{"compound": "V2ZnO4", "space_group": "P1, #1", "method": "r²SCAN+U", "formation energy from the elements [eV/atom]": -2.29}
{"compound": "Ni5Lu", "space_group": "P6/mmm, #191", "method": "r2SCAN meta-GGA", "incompressibility [GPa]": 173}
{"compound": "C7H7CaNO6", "space_group": "C2/c, #15", "method": "r²SCAN+rVV10 shifted to the HSE06 gap", "principal refractive index at 589 nm (axis nearly normal to the ab plane)": 1.48, "refractive index for 589 nm light polarised parallel to the b-axis": 1.81, "real part of the refractive index at 589 nm with the electric field 3° off the a axis": 1.82}
{"compound": "Y2ZnS4", "space_group": "Pnma", "method": "r2SCAN meta-GGA", "formation energy from the elements [eV/atom]": -1.98}
{"compound": "Rh4NbHf5", "space_group": "P4/mmm, #123", "method": "r2SCAN meta-GGA", "density of states at the Fermi level with spin-orbit coupling [per eV per atom]": 0.72, "cohesive energy per atom with spin-orbit coupling (SOC) [eV/atom]": 6.48}
{"compound": "Ga2Cr3NbC2", "space_group": "P3m1, #156", "method": "r2SCAN meta-GGA", "small-sphere absorption in water over the 400–700 nm range [μm²/μm³]": 12, "small-sphere absorption in water over the 700–1350 nm range [μm²/μm³]": 4.7}
{"compound": "orthorhombic potassium sulphate", "method": "HSE06 hybrid DFT", "computed direct band gap [eV]": 7.37, "computed E_g^SOC [eV]": 7.37}
{"compound": "ordered Sn0.125Ge0.25Si0.625", "space_group": "Pmm2, #25", "method": "optB88-vdW", "formation energy from the elements [eV/atom]": 0.08}